Calculated properties

formula	symmetry	system	functional	remark	result	experiment
MgPtCu4	F-43m	-	r²SCAN	-	electronic density of states near the Fermi level (within about 0.2 eV) 0.344 states/eV per atom; direction-averaged Drude plasma frequency 5.698 eV; bulk resistivity × MFP, directional mean 10.77 10⁻¹⁶ Ω m²	-
Ba3Bi2TeO9	P-3c1	-	PBE0	-	calculated minimum direct band gap 3.95 eV	-
BaMg2S3	Immm	-	r²SCAN	-	E_form -1.9 eV atom⁻¹	-
B2PAs	I-42d, No. 122	-	PET-OMAD-S (machine-learned potential)	-	elastic stiffness constant C44 140.2 GPa; Hill-averaged Poisson ratio 0.179; HV (empirical estimate) 17.82 GPa; longitudinal sound speed in the polycrystalline material 8.462 km s⁻¹; transverse elastic wave velocity in the polycrystal 5.289 km s⁻¹; Debye temperature from elastic constants 746.5 K	-
Hf2TaN	Cmmm, No. 65	-	HISS	-	volume per atom 16 Å^3/atom	-
chalcopyrite CuBS2	-	-	r²SCAN	-	bulk modulus 123 GPa	-
HfOs4Zn2Ge	P4/mmm	-	WC	-	volume per atom 14 Å^3/atom	-
CaGa4O7	C2/c, No. 15	+0.5% uniaxial strain along [010]	HSE	-	calculated min. direct gap 4.419 eV	-
La2NiFeO6	C2/m, No. 12	-	r²SCAN	-	mean local plus induced spin moment per Ni atom 1.58 μB; mean local plus induced spin moment per Fe atom 4.4 μB	-
Zr2CoNiGeSb	R3m, No. 160	-	r²SCAN	-	bulk modulus 147 GPa	-
chalcopyrite AgInSe2	I-42d	-	r2SCAN+D4	doubtful: it includes the strain energy of another functional's geometry	E_form -0.5 eV atom⁻¹	formation enthalpy = -241.8 kJ/mol, or -0.6265 eV/atom
baddeleyite (ZrO2)	-	at 600 K	r²SCAN	-	lattice thermal conductivity κL in the a direction 5.0 W/(m·K); lattice thermal conductivity along [010] 5.9 W/(m·K); κph ∥ c 4.6 W/(m·K)	-
Au3Zn2Sn2	C2/m, No. 12	-	r²SCAN	-	imaginary dielectric function ε2 (interband only) at 0.5 eV 73; imaginary dielectric function ε2 (interband only) at 0.75 eV 62; imaginary dielectric function ε2 (interband only) at 1 eV 56; imaginary dielectric function ε2 (interband only) at 1.25 eV 36; imaginary dielectric function ε2 (interband only) at 1.5 eV 32; imaginary dielectric function ε2 (interband only) at 2 eV 18	-
MnCoP6	C2/m, No. 12	-	r²SCAN	-	orbital-resolved DOS at EF for Mn 3d (eV⁻¹ per Mn atom) 1.39; orbital-resolved DOS at EF for Co 3d (eV⁻¹ per Co atom) 0.15; orbital-resolved DOS at EF for P 3p (eV⁻¹ per P atom) 0.11	-
Ag1.8Cu0.2ZnSnS4	I-42m, No. 121	random solid solution	r²SCAN	-	average Ag–S bond length 2.54 angstrom; average Cu–S bond length 2.33 angstrom	-
CuAl4GaO8	R3m, No. 160	-	HSE	-	volume per atom 9 Å^3/atom	-
Cs2KTaPo4	I-42m, No. 121	-	r2SCAN+rVV10	-	m* of holes parallel to the (001) plane 0.76 mₑ; hole eff. mass (c direction) 1.1 mₑ	-
K2PtBr4(100) surface	P4/mmm, No. 123	terminated by a half layer of K over 2 Br	r2SCAN+rVV10	-	vertical relaxation of surface potassium (negative towards the centre of the slab) -0.63 angstrom	-
C6H14N4S2	P-1, No. 2	-	r2SCAN+rVV10	-	electron effective mass mn* (density of states) 8.6 mₑ; Nc at 300 K 6.3e+20 cm^-3; spacing of the two lowest CBs 0.00 eV; hole DOS mass mdh 19 mₑ; Nv at 300 K 2.1e+21 cm^-3; energy separation between the two highest valence bands 0.03 eV	-
Tl2OsCl6	I4/mmm, No. 139	-	r2SCAN+rVV10	-	total magnetic moment per atom 0.0 Bohr magnetons per atom	-
Zr6MnAg	I4/mmm	-	r²SCAN	-	total magnetic moment per atom 0.0 Bohr magnetons per atom	-
Cu2CrTe4	I-42m	-	r2SCAN+rVV10	-	lattice vibrational free energy at 50 K 23 meV per atom; lattice vibrational free energy at 100 K 16 meV per atom; lattice vibrational free energy at 200 K -12 meV per atom; lattice vibrational free energy at 298 K -50 meV per atom; lattice vibrational free energy at 600 K -213 meV per atom; lattice vibrational free energy at 1000 K -487 meV per atom	-
AuScO3	Cmmm, No. 65	-	r²SCAN	-	shear elastic modulus 56.4 GPa; Young's modulus (Y) 151 GPa; Poisson ratio 0.34; ρ 7.49 g/cm³; bulk modulus of elasticity 154 GPa; universal anisotropy index A^U 2.4	-
Ta4Nb4Au	I4/mmm, No. 139	-	r²SCAN	-	shear elastic modulus 62.6 GPa; Young's modulus (Y) 170 GPa; Poisson ratio 0.36; ρ 13.3 g/cm³; bulk modulus of elasticity 195 GPa; universal anisotropy index A^U 0.15	-